tetragonal Ge1 P2 Sr1 (space group I-42d) | GGA-PBEsol | B0 52 GPa
orthorhombic Al2 Ga2 Sb2 Se1 Sn1 (space group Fmm2) | r2SCAN+rVV10 | B0 53 GPa
KHgAs (space group P63/mmc) | r2SCAN+rVV10 | B0 32 GPa
hexagonal S1 Zr1 (space group P6_3/mmc) | r²SCAN | B0 146 GPa
trigonal N3 Sc2 Ti1 (space group P-3m1) | r²SCAN | B0 240 GPa
ReRuOs (space group Cmcm) | r²SCAN | B0 389 GPa
rutile TiO2 | B3LYP | B0 226 GPa [measured: bulk modulus = 203 GPa (rutile, isothermal, pressure derivative assumed 4, static compression)]
CoNi3Ge4 (space group Pm) | r²SCAN | B0 157 GPa
trigonal Co1 P8 W1 (space group P-31c) | r²SCAN | B0 160 GPa
orthorhombic Au2 Pd2 Si4 Sr3 (space group Immm) | r²SCAN | B0 83 GPa
tetragonal Be1 Sb2 Si1 (space group I-42d) | r²SCAN | B0 62 GPa
cubic Mg23 Ru1 Y6 (space group Fm-3m) | r²SCAN | B0 43 GPa
cubic Re1 Ta1 Ti1 W1 (space group F-43m) | r²SCAN | B0 248 GPa
Cd2AlIn3O8 (space group R-3m) | MACE-MPA-0 (machine-learned potential) | B0 133 GPa
WMoSeS3 (space group P-6m2) | r2SCAN+rVV10 | B0 57 GPa
monoclinic Ag2 In2 La3 (space group C2/m) | r²SCAN | B0 52 GPa
tetragonal O12 W4 Zr1 (space group I4/mmm) | r2SCAN+rVV10 | B0 178 GPa
trigonal Hf3 P2 Sb2 Ti1 (space group P3m1) | r²SCAN | B0 126 GPa
monoclinic Ag2 F7 Sn1 (space group C2/c) | r²SCAN | B0 48 GPa
Y3Cu2Ag (space group P4/mmm) | GGA-PBEsol | B0 78 GPa
trigonal Co3 Fe2 Mn1 (space group P-3m1) | r²SCAN | B0 206 GPa
antifluorite Rb2O | r2SCAN+rVV10 | B0 30 GPa
Y3RhO6 (space group R-3) | r²SCAN | B0 153 GPa
orthorhombic Nb3 Rh7 (space group Cmmm) | r2SCAN+rVV10 | B0 270 GPa